Simulation summary

1. Ru2Rh4Pt3B in C2/m: r2SCAN conventional cell volume (Z = 2) 271.6 Å³, volume per atom 13.58 Å³